| Crystal | Symmetry | Case | Method | Electron drift mobility in the PV cell [cm²/(V s)] | Hole drift mobility in the PV cell [cm²/(V s)] |
|---|---|---|---|---|---|
| As₈Cd₂MgSi₄Zn | P4̄ | light: 638, lifetime: 1, gap: HSE06, bands: semilocal | AMSET (on r2SCAN's bands) | 953.3 | 254.3 |
| Mg5Sn3Ge2P10 | Pna21 | - | AMSET (on r2SCAN's bands) | 83.9 | 112.0 |